First-principles data

Calculations on hexagonal Cs1 K3 Sb2 Zn1 (P6_3/mmc, No. 194) with r2SCAN+rVV10 yield a zz component of the Cs electric-field-gradient tensor in its principal axis system of 0.62 ×10²¹ V/m², an electric field gradient asymmetry η at the cesium nucleus of 0.00, a magnitude of C_Q(Cs) of 0.051 MHz, a frequency of the uppermost Cs NQR line of 0.011 MHz, a zz component of the Zn electric-field-gradient tensor in its principal axis system of -15.1 ×10²¹ V/m² and an electric field gradient asymmetry η at the zinc nucleus of 0.00. With r²SCAN, we obtain for cubic Cu1 Fe1 Pt1 Rh1 (F-43m, No. 216) a Fe-3d N(E_F) per eV per Fe atom of 0.19, a Rh-4d N(E_F) per eV per Rh atom of 0.34, a Pt-5d N(E_F) per eV per Pt atom of 0.15 and a Cu-3d N(E_F) per eV per Cu atom of 0.16. Calculations on tetragonal Fe1 Hf1 Mg1 Sc1 (P4mm, No. 99) with r²SCAN yield a NN Hf–Fe separation of 2.65 Å, a NN Sc–Fe separation of 2.80 Å and a NN Mg–Hf separation of 3.19 Å. With rev-vdW-DF2, we obtain for 2H-tungsten disulfide a sliding barrier ΔE_slide of 2.70 meV Å⁻² and a barrier height for layer gliding (at the higher-barrier gap where there are two) of 2.70 meV Å⁻².